Simulation summary

## BaGdSi4N7 (P63mc)
r2SCAN meta-GGA results
ΔE_f: -1.43 eV per atom

## TaMo4S6Se4 (P3m1)
HSE06 hybrid DFT results
remark: doubtful: it includes the strain energy of another functional's geometry
ΔE_f: -0.60 eV per atom

## Ba3BiO (Pm-3m)
r2SCAN meta-GGA results
ΔE_f: -1.70 eV per atom

## AgCo4GaSe8 (F-43m)
r2SCAN meta-GGA results
ΔE_f: -0.38 eV per atom